| crystal | space group | system | functional | result |
|---|---|---|---|---|
| Zn2LuSbO6 | C2/m | - | PBE0 | theoretical direct gap E_g,dir 4.238 eV; median energy of optical excitations 11.59 eV |
| NaTlTe2 | P-4m2 | - | r²SCAN | theoretical direct gap E_g,dir 0.297 eV |
| Te2As2S | - | 2D form | LDA | theoretical direct gap E_g,dir 1.016 eV |
| Na2MgPbSe4 | I-4 | under 1 GPa | DD-r2SCANH | theoretical direct gap E_g,dir 2.526 eV |
| Cd2GeSiAs4 | I-4 | under 6 GPa | PBEsol | theoretical direct gap E_g,dir 0.621 eV |
| K2AgSb | Cmcm | -1.5% uniaxial strain along [100] | LDA | theoretical direct gap E_g,dir 1.216 eV |
| HfZrSnS6 | Cm | -1% biaxial strain in the (001) plane | r2SCAN+D3(BJ) | theoretical direct gap E_g,dir 1.609 eV |
| SbNS | P2_1/c | - | CAM-B3LYP | theoretical direct gap E_g,dir 4.376 eV |